{"compound": "CoTiTa2O8", "space_group": "Cmmm", "method": "r2SCAN+U", "unit cell volume [Å³]": 268.6, "number of formula units Z": 2}
{"compound": "ScGa2", "space_group": "Cmmm", "method": "r2SCAN", "unit cell volume (Z = 4) [Å³]": 211.9, "volume per atom [Å³]": 17.66}
{"compound": "Pt₃SSe₃Te₂", "space_group": "Cm, monoclinic", "method": "PET-OMat-S (machine-learned potential)", "remark": "doubtful: it relaxed to a cell whose proportions differ from the given one's by over 8%", "unit cell volume [Å³]": 417.2, "number of formula units Z": 2, "volume per atom [Å³]": 23.18}
{"compound": "NiIr₂Ti₃Si₃", "space_group": "P-62m, hexagonal", "method": "r2SCAN+rVV10", "unit cell volume [Å³]": 124.2, "number of formula units Z": 1}